HfTaC2 in #141; r2SCAN; volume of the unit cell (16 atoms) 187.4 Å³
Heusler Co2FeSi; r2SCAN; volume of the unit cell 175.7 Å³; number of formula units Z 4
IrPtSi2 in #31; rev-vdW-DF2; volume of the unit cell 118.6 Å³; number of atoms in the cell 8
HgTlAs in #62; r²SCAN+rVV10; volume of the unit cell 304.3 Å³; number of formula units Z 4; volume per atom 25.36 Å³
HfMnPt2 in I4/mmm; HSE06; volume of the unit cell (Z = 2) 131.5 Å³
P2O2Te in #139; HSE06; volume of the unit cell (10 atoms) 137.6 Å³
CdZnSe2 in #156; Stillinger-Weber (force field); volume of the unit cell 100.3 Å³; number of atoms in the cell 4; volume per atom 25.08 Å³
LaHBr2 in P63/mmc; optB86b-vdW; volume of the unit cell 201.6 Å³; number of atoms in the cell 8
Ru7Co in Im-3m; MACE-MPA-0 (machine-learned potential); volume of the unit cell (16 atoms) 224.0 Å³; volume per atom 14.00 Å³
Hg3PbTe4 in #221; MS2; volume of the unit cell (Z = 1) 228.5 Å³
CaHgO2 in #166; r²SCAN+rVV10; volume of the unit cell (hexagonal axes, 12 atoms) 166.0 Å³
KNaAl2Bi2Sb6 in #31; r²SCAN+rVV10; volume of the unit cell (24 atoms) 771.6 Å³
Ta3W5 in Pmmm; LDA; volume of the unit cell (Z = 1) 127.8 Å³
orthorhombic NdGaO3; LAK; volume of the unit cell 238.4 Å³; number of formula units Z 4; volume per atom 11.92 Å³
K2Ca3Co8Ge8 in #139; r²SCAN+rVV10; volume of the unit cell (42 atoms) 795.1 Å³; volume per atom 18.93 Å³
Y3Sc2Ge3 in #193; r2SCAN; volume of the unit cell 367.8 Å³; number of formula units Z 2
layered perovskite Sr2TiO4; rev-vdW-DF2; volume of the unit cell 190.5 Å³; number of atoms in the cell 14
BaAgP in #187; LDA; volume of the unit cell 73.52 Å³; number of atoms in the cell 3; volume per atom 24.51 Å³
C7H10ClN in Pca21; r²SCAN+rVV10; volume of the unit cell 701.5 Å³; number of formula units Z 4
Sc2ZrO5 in #36; PBEsol; volume of the unit cell 426.6 Å³; number of formula units Z 4
VFe3 in #223; r2SCAN (remark: doubtful); volume of the unit cell 98.25 Å³; number of formula units Z 2
Ge2Sn3S4Se6 in P3m1; PET-OMat-S+D3(BJ) (machine-learned potential); volume of the unit cell (15 atoms) 344.2 Å³
LaYCd6 in P4/mmm; vdW-DF2; volume of the unit cell (Z = 1) 211.7 Å³
MgSn4Te5 in #87; PET-MAD-S 1.6 (machine-learned potential); volume of the unit cell (20 atoms) 627.9 Å³
CrMn2P12 in C2/c; r2SCAN; volume of the unit cell (60 atoms) 846.0 Å³
AgGaSTe in #9; r2SCAN; volume of the unit cell (16 atoms) 412.3 Å³; volume per atom 25.77 Å³
CsCl-type CsF in #221; r2SCAN; volume of the unit cell (Z = 1) 48.02 Å³
UO2F2 in #166; CHGNet 0.3.0+D3(BJ) (machine-learned potential); volume of the unit cell (hexagonal axes) 243.7 Å³; number of formula units Z 3
CsUAuTe3 in #63; PBEsol; volume of the unit cell (Z = 4) 813.6 Å³
Fe5Pt4 in #12; r2SCAN; volume of the unit cell 248.6 Å³; number of atoms in the cell 18
Na3H2At in #139; r²SCAN+D3(BJ); volume of the unit cell (12 atoms) 243.1 Å³
SiGe in #186; PBEsol; volume of the unit cell 169.8 Å³; number of formula units Z 4